DFT-r2SCAN run on K2CdC2O6 in R-3m finished: energy above the hull (EAH) = 0.0 meV atom⁻¹, cohesive energy = 4.92 eV/atom, calculated density = 3.53 g/cm³
DFT-r2SCAN run on TiPuKO5 in C2/c finished: energy above the hull (EAH) = 76 meV atom⁻¹, cohesive energy = 5.84 eV/atom, calculated density = 5.32 g/cm³, ΔE_f with SOC = -3.009 eV/atom
r²SCAN+U run on Cu2FeGaO4 in P-3m1 finished: energy above the hull (EAH) = 9 meV atom⁻¹, calculated density = 5.90 g/cm³
r²SCAN+rVV10 run on ZrSm3Cs3S8 in R-3m (remark: 4f levels left out) finished: energy above the hull (EAH) = 18 meV atom⁻¹, calculated density = 4.32 g/cm³
r²SCAN+rVV10 run on C9H18O5 in P21 finished: energy above the hull (EAH) = 150 meV atom⁻¹, cohesive energy = 4.36 eV/atom, calculated density = 1.50 g/cm³
r²SCAN+U+rVV10 run on InMnKBr4 in P21/m finished: energy above the hull (EAH) = 62 meV atom⁻¹, calculated density = 3.80 g/cm³
r²SCAN+rVV10 run on LiK2CsI4 in Cmcm finished: energy above the hull (EAH) = 14 meV atom⁻¹, cohesive energy = 2.88 eV/atom, calculated density = 3.49 g/cm³, ΔE_f with SOC = -1.611 eV/atom
r²SCAN+rVV10 run on Li2SnGeBr6 in R3 finished: energy above the hull (EAH) = 24 meV atom⁻¹, cohesive energy = 3.05 eV/atom, calculated density = 4.01 g/cm³, ΔE_f with SOC = -1.083 eV/atom
r²SCAN+rVV10 run on Ca3Fr4Cl10 in I4/mmm finished: energy above the hull (EAH) = 2 meV atom⁻¹, calculated density = 4.03 g/cm³, ΔE_f with SOC = -2.622 eV/atom
r²SCAN+U run on VO(SO4)·H2O in P212121 finished: energy above the hull (EAH) = 0.0 meV atom⁻¹, calculated density = 2.86 g/cm³
DFT-r2SCAN run on PuClF2 in Cmcm finished: energy above the hull (EAH) = 5 meV atom⁻¹, cohesive energy = 5.19 eV/atom, calculated density = 7.43 g/cm³, ΔE_f with SOC = -3.580 eV/atom
r²SCAN+rVV10 run on ordered FeTe0.5Se0.5 in P4mm finished: energy above the hull (EAH) = 0.0 meV atom⁻¹, cohesive energy = 4.01 eV/atom, calculated density = 5.80 g/cm³, ΔE_f with SOC = -0.240 eV/atom
DFT-r2SCAN run on V3InBa2O11 in P21/c finished: energy above the hull (EAH) = 16 meV atom⁻¹, cohesive energy = 5.81 eV/atom, calculated density = 4.72 g/cm³
r²SCAN+rVV10 run on TcAg2Cl4F2 in C2/m finished: energy above the hull (EAH) = 75 meV atom⁻¹, cohesive energy = 3.41 eV/atom, calculated density = 4.97 g/cm³
r²SCAN+U run on CoSO4 in I-4 finished: energy above the hull (EAH) = 49 meV atom⁻¹, calculated density = 2.80 g/cm³; vs expt.: CoSO4 (high-temperature orthorhombic, Pnma): density 3.77 g/cm³ (powder, 298 K)
r²SCAN+U run on Sr2FeAlO5 in Cmc21 finished: energy above the hull (EAH) = 90 meV atom⁻¹, calculated density = 4.81 g/cm³
DFT-r2SCAN run on Os2SrLi2O7 in I4/mmm finished: energy above the hull (EAH) = 32 meV atom⁻¹, cohesive energy = 5.23 eV/atom, calculated density = 7.38 g/cm³, ΔE_f with SOC = -1.812 eV/atom
r²SCAN+rVV10 run on PaAgKTe3 in Cmcm finished: energy above the hull (EAH) = 0.0 meV atom⁻¹, cohesive energy = 4.06 eV/atom, calculated density = 6.39 g/cm³, ΔE_f with SOC = -0.973 eV/atom
r²SCAN+U run on LiNbO3-type TiNiO3 finished: energy above the hull (EAH) = 10 meV atom⁻¹, calculated density = 5.08 g/cm³; vs expt.: TiNiO3 (hexagonal, R-3): density 5 g/cm³ (298 K)
r²SCAN+rVV10 run on SrCsP in P4/nmm finished: energy above the hull (EAH) = 0.0 meV atom⁻¹, cohesive energy = 3.02 eV/atom, calculated density = 3.65 g/cm³
DFT-r2SCAN run on Li3Rh3GeO8 in R-3m finished: energy above the hull (EAH) = 26 meV atom⁻¹, cohesive energy = 4.70 eV/atom, calculated density = 5.92 g/cm³
DFT-r2SCAN run on LaYO2(CN2) in P3m1 finished: energy above the hull (EAH) = 31 meV atom⁻¹, cohesive energy = 6.75 eV/atom, calculated density = 4.65 g/cm³
r²SCAN+U run on NpHgTl2Br8 in P2/m finished: energy above the hull (EAH) = 45 meV atom⁻¹, calculated density = 5.31 g/cm³
DFT-r2SCAN run on PuPt4Ag in F-43m finished: energy above the hull (EAH) = 0.0 meV atom⁻¹, cohesive energy = 5.48 eV/atom, calculated density = 17.39 g/cm³, ΔE_f with SOC = -0.674 eV/atom
r²SCAN+rVV10 run on AgRbSe in P-6m2 finished: energy above the hull (EAH) = 9 meV atom⁻¹, cohesive energy = 3.03 eV/atom, calculated density = 5.20 g/cm³
DFT-r2SCAN run on AgPS3 in C2/m finished: energy above the hull (EAH) = 6 meV atom⁻¹, cohesive energy = 3.26 eV/atom, calculated density = 3.51 g/cm³
r²SCAN+rVV10 run on AuBO3 in P21/c finished: energy above the hull (EAH) = 87 meV atom⁻¹, cohesive energy = 5.02 eV/atom, calculated density = 7.33 g/cm³, ΔE_f with SOC = -1.307 eV/atom
r²SCAN+U run on V2SiO5 in Fddd finished: energy above the hull (EAH) = 0.0 meV atom⁻¹, calculated density = 3.88 g/cm³
DFT-r2SCAN run on ScAsO4·H2O in P-1 finished: energy above the hull (EAH) = 0.0 meV atom⁻¹, cohesive energy = 4.87 eV/atom, calculated density = 3.32 g/cm³
DFT-r2SCAN run on InScMgS4 in Imma finished: energy above the hull (EAH) = 9 meV atom⁻¹, cohesive energy = 4.40 eV/atom, calculated density = 3.39 g/cm³
r²SCAN+rVV10 run on ordered PbBr1.5Cl0.5 in P3m1 finished: energy above the hull (EAH) = 64 meV atom⁻¹, cohesive energy = 3.10 eV/atom, calculated density = 5.62 g/cm³, ΔE_f with SOC = -1.005 eV/atom
r²SCAN+U+rVV10 run on CrF3·3H2O in R3m finished: energy above the hull (EAH) = 0.0 meV atom⁻¹, calculated density = 2.40 g/cm³; vs expt.: CrF3(H2O)3 (phase not stated): density 2.2 g/cm³ (298 K)